Simulation summary

Task: estimate the PBEsol result for Ti₅NbAl₂C₄ (space group P3m1, trigonal).
Answer: conventional cell volume (Z = 1) 150.6 Å³